CaCu5-type ThFe5 by r2SCAN => volumetric mass density 9.27 g/cm³, energy above the convex hull of competing phases 17 meV per atom, atomisation energy per atom 4.86 eV per atom, density of states at the Fermi level 0.70 per eV per atom
Pd-Tl-Bi compound Pd3Tl2Bi (space group P6/mmm) by r2SCAN+rVV10 => volumetric mass density 12.00 g/cm³, energy above the convex hull of competing phases 83 meV per atom, atomisation energy per atom 3.61 eV per atom, density of states at the Fermi level 0.59 per eV per atom
ordered Rb0.25Li0.75Br (space group I-42m) by r2SCAN => volumetric mass density 3.12 g/cm³, energy above the convex hull of competing phases 51 meV per atom, atomisation energy per atom 3.11 eV per atom
silver nickel fluoride AgNiF6 (space group P-1) by r2SCAN+U => volumetric mass density 4.75 g/cm³, energy above the convex hull of competing phases 30 meV per atom
calcium platinum silicide CaPt2Si2 (space group P4/nmm) by r2SCAN => volumetric mass density 9.30 g/cm³, atomisation energy per atom 5.57 eV per atom, density of states at the Fermi level 0.41 per eV per atom
sodium carbide NaC9 (space group Cmmm) by r2SCAN+rVV10 => volumetric mass density 2.04 g/cm³, energy above the convex hull of competing phases 34 meV per atom, atomisation energy per atom 7.02 eV per atom, density of states at the Fermi level 0.20 per eV per atom
BeTe (space group R3m) by r2SCAN => volumetric mass density 5.01 g/cm³, energy above the convex hull of competing phases -461 meV per atom, atomisation energy per atom 3.50 eV per atom [experimental value: BeTe (F-43m): density = 5.09 g/cm³, cohesive energy = 661 kJ/mol, or 3.43 eV per atom (heats of formation)]
paramontroseite VO2 by r2SCAN => volumetric mass density 4.36 g/cm³, energy above the convex hull of competing phases 59 meV per atom, atomisation energy per atom 6.02 eV per atom, density of states at the Fermi level 0.41 per eV per atom [experimental value: density = 4 g/cm³ (paramontroseite, orthorhombic); VO2 (P21/c): cohesive energy = 5.96 eV per atom (heats of formation)]